Calculated properties

Within CHGNet 0.3.0+D3(BJ) (machine-learned potential), SO2 in P2_1 (at 3 GPa) is found to have a lowest ω_opt(Γ) (< 0 if imaginary) of 81.66 cm⁻¹.
CdSc2O in R3m was studied in MACE-MPA-0 (machine-learned potential), where its lowest ω_opt(Γ) (< 0 if imaginary) equals 84.04 cm⁻¹.
Cd3HgSe2Te2 in P3m1 was studied in PET-OMat-S (machine-learned potential), where its lowest ω_opt(Γ) (< 0 if imaginary) equals 21.21 cm⁻¹, its average lattice thermal conductivity at 300 K equals 1.191 W m-1 K-1, its lattice thermal conductivity perpendicular to the c axis at 300 K equals 1.281 W m-1 K-1, its phonon thermal conductivity along the c-axis at 300 K equals 1.010 W m-1 K-1 and its isotropic average of the lattice thermal conductivity tensor at 300 K in the absence of isotopic disorder equals 1.198 W m-1 K-1.
Within GGA-PBEsol, HfV5W2 in I4/mmm is found to have a lowest ω_opt(Γ) (< 0 if imaginary) of 106.5 cm⁻¹, a ρab (phonon-limited, 300 K) of 23.01 uOhm cm, a phonon contribution to the c-axis resistivity at 300 K of 22.52 uOhm cm, a total EPC strength λ of 1.162 and an electron mean free path λ (300 K) of 2.298 nm.
Within GGA-PBEsol, SrSb2SnO6 in R3 (at 4 GPa) is found to have a lowest ω_opt(Γ) (< 0 if imaginary) of 102.6 cm⁻¹, a relative permittivity εr (electronic contribution, averaged over directions) of 5.638, a n_avg (long-wavelength limit, mean over directions) of 2.374 and a birefringence Δn (ne − no) of -0.159.
Mg4ZnS3Se2 in R3m (-1% biaxial strain in the (0001) plane) was studied in GGA-PBEsol, where its lowest ω_opt(Γ) (< 0 if imaginary) equals 32.94 cm⁻¹, its relative permittivity εr (electronic contribution, averaged over directions) equals 4.832, its n_avg (long-wavelength limit, mean over directions) equals 2.198 and its birefringence Δn (ne − no) equals -0.045.
MgZn2AsClI2 in Pm was studied in HSE, where its lowest ω_opt(Γ) (< 0 if imaginary) equals 31.71 cm⁻¹.
Within r²SCAN, MgCdGe2As4 in I-4 (-1% uniaxial strain along [100]) is found to have a lowest ω_opt(Γ) (< 0 if imaginary) of 58.53 cm⁻¹.
Within PET-OMat-S (machine-learned potential), Sn2Ge3S2Se3 in R3m is found to have a lowest ω_opt(Γ) (< 0 if imaginary) of 36.10 cm⁻¹.
Ge2BiSbSe5 in Cm was studied in r²SCAN, where its lowest ω_opt(Γ) (< 0 if imaginary) equals -71.52 cm⁻¹.
Within r²SCAN, LaBrClI in Pm (+1.12% shear strain between [100] and [010]) is found to have a lowest ω_opt(Γ) (< 0 if imaginary) of 60.07 cm⁻¹.
MoAs2 in C2/m (+4.5% uniaxial strain along [001], other dimensions held) was studied in r²SCAN, where its lowest ω_opt(Γ) (< 0 if imaginary) equals 127.5 cm⁻¹.